{"compound": "CsBC8", "space_group": "P63/mmc", "method": "r2SCAN", "cell volume per atom [A^3/atom]": 15.3}
{"compound": "MgNiO3", "space_group": "R-3", "method": "r2SCAN+U with spin–orbit coupling", "intrinsic S_aa(900 K) [μV/K]": 63, "thermoelectric power of the undoped crystal parallel to the c axis at 900 K [μV/K]": 69}
{"compound": "SrZr2N2S2", "space_group": "R-3m", "method": "r2SCAN", "incompressibility [GPa]": 117}
{"compound": "ZnRh2O4", "space_group": "Fd-3m", "method": "r2SCAN", "ΔE_hull [meV/atom]": 0.0, "cohesive energy (E_coh) [eV atom⁻¹]": 4.53, "volumetric mass density [g cm⁻³]": 7.20}
{"compound": "Al3Pt2Sr2(100)", "space_group": "C2/m", "system": "14.6-Å-thick slab", "method": "SOGGA", "work function [eV]": 3.01}
{"compound": "SnBeAsP", "space_group": "Cc", "system": "Ga on the Sn site", "method": "derived from HSE06, and from a hydrogen-like model (on r2SCAN's band mass), and from the study of a defect (r2SCAN, against HSE06's band edges)", "ionized Ga impurity formation energy for E_F at the top of the valence band [eV]": 0.75}
{"compound": "Ga3Ir", "space_group": "P42/mnm", "system": "p-type carriers", "method": "HSE06 with spin–orbit coupling", "thermoelectric power at 300 K and a carrier density of 1e+18 cm⁻³ [μV/K]": 43, "thermoelectric power at 300 K and a carrier density of 1e+19 cm⁻³ [μV/K]": 72, "thermoelectric power at 300 K and a carrier density of 1e+20 cm⁻³ [μV/K]": 152, "thermoelectric power at 300 K and a carrier density of 1e+21 cm⁻³ [μV/K]": 72}
{"compound": "Mg3SeS2", "space_group": "P-3m1", "method": "HSE06", "calculated minimum direct band gap [eV]": 3.93}